Simulation summary

Calculations on spinel CoCr2O4 (Fd-3m) with MS2 yield a total spin moment per formula unit of 0.00 μB.
Calculations on K3GaO3 (C2/m) with r²SCAN yield a total spin moment per formula unit of 0.00 μB.
Calculations on the lithium copper tantalum selenide Li2CuTaSe4 (P-42m, #111) with r²SCAN yield a total spin moment per formula unit of 0.00 μB.
Calculations on tetragonal CsAuI3 (I4/mmm) with PBE yield a total spin moment per formula unit of 0.00 μB.
With r2SCAN+rVV10, we obtain for CsNb2Sb2 (P-3m1) a total spin moment per formula unit of 0.00 μB.
Calculations on the strontium aluminum telluride SrAl2Te4 (I422, #97) with r2SCAN+rVV10 yield a total spin moment per formula unit of 0.00 μB.
Calculations on CsKLi4Se2S (P4/nmm, #129) with HSEsol yield a total spin moment per formula unit of 0.00 μB.
Calculations on Ca3SbBO3 (P63/mmc) with r²SCAN yield a total spin moment per formula unit of 0.00 μB.
With r²SCAN, we obtain for rutile PbO2 a total spin moment per formula unit of 0.00 μB.
Calculations on the potassium cerium manganese oxide K2CeMnO4 (P2/c, #13) with r2SCAN+U (remark: the magnetic order is undecided) yield a total spin moment per formula unit of 0.00 μB.
With r2SCAN+rVV10, we obtain for C32H24Cl2Cu2N4O6 (P-1, #2) a total spin moment per formula unit of 1.00 μB.
With r²SCAN, we obtain for the nickel scandium sulfide Ni2ScS4 (C2/m, #12) a total spin moment per formula unit of 0.00 μB.
Calculations on C5H8CuO5 (P2_1/c, #14) with r2SCAN+rVV10 yield a total spin moment per formula unit of 1.00 μB.
With r2SCANh, we obtain for the yttrium bismuth tin oxide YBiSn2O7 (Imma, #74) a total spin moment per formula unit of 0.00 μB.
With HSE06, we obtain for Li4H3F (P3m1, #156) a total spin moment per formula unit of 0.00 μB.
With r²SCAN, we obtain for FeCo6Pt12 (R-3) a total spin moment per formula unit of 19.82 μB.
Calculations on π-ErBO3 with r²SCAN (remark: 4f moments left out) yield a total spin moment per formula unit of 0.00 μB.
With r²SCAN, we obtain for the palladium gold hydride Pd6Au3H (Pmmn, #59) a total spin moment per formula unit of 0.00 μB.
Calculations on the yttrium zirconium telluride Y2ZrTe5 (C2/m, #12) with r2SCAN+rVV10 yield a total spin moment per formula unit of 0.00 μB.
Calculations on the gallium niobium molybdenum oxide GaNbMoO7 (R3, #146) with r2SCAN+rVV10 yield a total spin moment per formula unit of 0.00 μB.
With WC, we obtain for NiFe (P4/nmm) a total spin moment per formula unit of 2.89 μB.
With mBEEF, we obtain for the iron germanide Fe3Ge (Pm-3n, #223) a total spin moment per formula unit of 7.91 μB.
With PBEsol, we obtain for RuCo6 intermetallic (Cmcm, #63) (remark: another spin order may be lower) a total spin moment per formula unit of 8.86 μB.
With LDA (VWN), we obtain for L10 CoPt a total spin moment per formula unit of 2.2 μB.
Calculations on Fe3Co2Ni (Cmmm) with PBE (remark: another spin order may be lower) yield a total spin moment per formula unit of 12.56 μB.
Calculations on the lead telluride Pb2Te3 (C2/c, #15) with r2SCAN+rVV10 yield a total spin moment per formula unit of 0.00 μB.
With r²SCAN, we obtain for the gadolinium niobium oxide GdNbO4 (I4_1/amd, #141) a total spin moment per formula unit of 0.00 μB.
Calculations on the barium lanthanum manganese oxide Ba2La2Mn4O11 (Cmmm, #65) with r2SCAN+U yield a total spin moment per formula unit of 0.00 μB.
Calculations on the potassium lithium aluminum silicide KLiAl2Si2 (P4/nmm, #129) with r²SCAN yield a total spin moment per formula unit of 0.00 μB.
Calculations on ScCo2Ag (P4/mmm) with r2SCAN+rVV10 (remark: another spin order may be lower) yield a total spin moment per formula unit of 1.95 μB.
Calculations on rutile IrO2 with r2SCAN0 yield a total spin moment per formula unit of 1.00 μB.
Calculations on Na2Ca11Mg21Ga2O36 (P3m1, #156) with PBE0 yield a total spin moment per formula unit of 0.00 μB.